DFT results

alpha-Al2O3 (R-3c) by RPBE -> unit cell volume (hexagonal axes) 266.1 Å³, number of atoms in the cell 30
Fe3Co2Mn (P-3m1) by PET-OMat-S (machine-learned potential) -> volume of the unit cell (6 atoms) 67.34 Å³
AgMg2Pd (Fm-3m) by PBE -> cell volume (Z = 4) 277.0 Å³
MoSTe (R3m) by PBE+D3(BJ) -> unit cell volume (hexagonal axes) 181.2 Å³, number of formula units Z 3, volume per atom 20.13 Å³
Cu2InO6Sb (R3) by r2SCAN -> cell volume (hexagonal axes) 335.2 Å³, number of atoms in the cell 30, volume per atom 11.17 Å³
BaMn2O3 (Immm) by r2SCAN+U -> conventional cell volume 170.4 Å³, number of formula units Z 2, volume per atom 14.20 Å³
Fe2LuSi2 (I4/mmm) by BLYP -> unit cell volume 151.3 Å³, number of formula units Z 2
Mo3NbTa (Cm) by PET-MAD-S 1.6 (machine-learned potential) -> volume of the unit cell (Z = 2) 166.0 Å³
BrOY (P4/nmm) by r2SCAN+D4 -> conventional cell volume 122.9 Å³, number of formula units Z 2
Co6TaTi5 (Cmmm) by r2SCAN -> cell volume (Z = 2) 325.0 Å³
half-Heusler HfIrSb (F-43m) by r2SCAN-L -> unit cell volume 251.6 Å³, number of atoms in the cell 12, volume per atom 20.97 Å³
Ca3Rh2Zn9 (Immm) by r2SCAN -> volume of the conventional unit cell (28 atoms) 497.6 Å³